compound	space group	system	method	remark	result
Ag1 Ga1 P2 S5 Se1	P1	-	r2SCAN	doubtful	hole mass (harmonic mean over directions) 1.056 m_e
Al1 As1 P1 Tl1	Cc	-	PBEsol	-	hole mass (harmonic mean over directions) 0.089 m_e; shear modulus (Hill average) 32.47 GPa; Young's modulus (Hill average) 83.32 GPa; Poisson's ratio (Hill average) 0.283; longitudinal speed of sound in a polycrystal 4.349 km/s
As1 Ru1 Se1	P2$_1$	-	LDA	-	hole mass (harmonic mean over directions) 0.824 m_e
magnesium pyrovanadate (Mg$_2$V$_2$O$_7$)	C2/m	-	LDA	-	hole mass (harmonic mean over directions) 1.927 m_e
K4TeSe	P4/mmm	-	vdW-DF3-opt2	doubtful	hole mass (harmonic mean over directions) 2.320 m_e
delafossite ScCuO$_2$	R-3m	biaxially strained by +4.5% in the (0001) plane	r2SCAN	doubtful	hole mass (harmonic mean over directions) 2.034 m_e
C$_2$H$_7$N$_3$O$_2$	P-1	+2.4% biaxial (010) strain at constant perpendicular cell length	r2SCAN+D3(BJ)	doubtful	hole mass (harmonic mean over directions) 3.979 m_e
Cd1 O6 Te1 Ti1	P312	-	MS0	doubtful	hole mass (harmonic mean over directions) 1.687 m_e
MgHgZn2S4	P3m1	-	r2SCAN	-	hole mass (harmonic mean over directions) 0.529 m_e
calcium metavanadate (CaV$_2$O$_6$)	P-31m	-	r2SCAN	-	hole mass (harmonic mean over directions) 1.502 m_e
Ag1 Cu1 Ge1 S4 Zn1	I-4	-	PBEsol	-	hole mass (harmonic mean over directions) 0.205 m_e; shear modulus (Hill average) 27.50 GPa; Young's modulus (Hill average) 73.83 GPa; highest zone-centre vibration of the computed cell 361.6 cm⁻¹; energy of mixing from Cu2ZnGeS4 and Ag2ZnGeS4 in the I-42m structure 7.532 meV/atom; Poisson's ratio (Hill average) 0.342
Cd1 Hg2 Mg1 S4	P3m1	-	PBEsol	doubtful: the gap is so narrow that the bands may be inverted	hole mass (harmonic mean over directions) 0.158 m_e
As1 F5 K1 O1 Rb1	Imm2	-	PBEsol	doubtful	hole mass (harmonic mean over directions) 3.577 m_e
Al5 As2 Ga1 P4	Cm	-	r2SCAN	-	hole mass (harmonic mean over directions) 0.382 m_e
Cd3 Hg5 O8	P1	under 4 GPa	r2SCAN+D3(BJ)	doubtful	hole mass (harmonic mean over directions) 1.270 m_e
C4H10NO5Re	Pca21	at 1 GPa	rVV10	doubtful	hole mass (harmonic mean over directions) 6.123 m_e
Au1 Ga1 Hf1	F-43m	-	r2SCAN	-	hole mass (harmonic mean over directions) 0.688 m_e
CdMgZnSSe2	Cc	-	WC	-	hole mass (harmonic mean over directions) 0.371 m_e; energy of mixing from CdZn2SSe2 and CdMg2SSe2 in the Imm2 structure -0.053 meV/atom
Ca1 Ge2 O8 Sr3	Amm2	-	r2SCAN	doubtful	hole mass (harmonic mean over directions) 1.364 m_e
Sr2SnS3	C2/c	-	PBEsol	doubtful	hole mass (harmonic mean over directions) 0.451 m_e
Lu1 Nb1 O8 Zr2	I-4	-	r2SCAN	-	hole mass (harmonic mean over directions) 2.034 m_e
Br5 I1 Tl2 Zr1	I4mm	-	PBEsol	-	hole mass (harmonic mean over directions) 0.924 m_e
Cl6 Na2 Pb1 Sn1	R3	-	PBEsol+D3	-	hole mass (harmonic mean over directions) 2.485 m_e; shear modulus (Hill average) 5.35 GPa; Young's modulus (Hill average) 14.81 GPa; elastic constant C11 35.86 GPa; elastic constant C12 24.82 GPa
Ag2 Al1 S4 Tl1	I-4	-	PBEsol	doubtful	hole mass (harmonic mean over directions) 0.382 m_e